Q: What does r2SCAN+rVV10 give for a Zn2TeSe(100) slab (P-4m2) (ZnTe termination above ZnSe and, on the other side, ZnSe termination above ZnTe)?
A: The average surface formation energy is 0.46 J m⁻² and the mean tensile surface stress averaged over in-plane directions is 0.4 N/m.

Q: What does DFT (r2SCAN) give for a La2PtCuSn4(001) slab (Amm2) (Sn termination above La)?
A: The average surface formation energy is 1.12 J m⁻² and the mean tensile surface stress averaged over in-plane directions is 1.4 N/m.

Task: estimate the r2SCAN+rVV10 result for a Nb2Te3(201) slab (C2/m) (Nb termination above Te, a half-occupied layer of Te and Te and, on the other side, a half-occupied layer of Te termination above Nb).
Answer: average surface formation energy 0.62 J m⁻² and mean tensile surface stress averaged over in-plane directions 0.8 N/m

Q: What does DFT (r2SCAN) give for the (110) surface of Zr6In2N (Fm-3m) (ending in 4 Zr over Zr2In2N and, on the other side, ending in Zr2In2N over 4 Zr)?
A: The average surface formation energy is 1.81 J m⁻² and the mean tensile surface stress averaged over in-plane directions is 1.6 N/m.

Q: What does DFT (r2SCAN) give for a GaCr3HfSe8(01-12) slab (R3m) (3 Se termination above Cr2Se and, on the other side, 2 Se termination above CrSe2)?
A: The average surface formation energy is 0.35 J m⁻² and the mean tensile surface stress averaged over in-plane directions is 0.9 N/m.

Q: What does DFT (r2SCAN) give for a MgTaCoIr(100) slab (F-43m) (MgTa termination above CoIr and, on the other side, CoIr termination above MgTa)?
A: The average surface formation energy is 2.84 J m⁻² and the mean tensile surface stress averaged over in-plane directions is 2.3 N/m.

Task: estimate the DFT (r2SCAN) result for a NaGe3P3(011) slab (Pmc21) (Ge termination above Na and, on the other side, Na termination above P).
Answer: average surface formation energy 0.57 J m⁻² and mean tensile surface stress averaged over in-plane directions -0.2 N/m

Task: estimate the DFT (r2SCAN) result for a CuBSeS(011) slab (I212121) (S termination above B and, on the other side, Cu termination above Se).
Answer: average surface formation energy 0.47 J m⁻², empty surface state depth below E_C 0.19 eV and mean tensile surface stress averaged over in-plane directions -0.3 N/m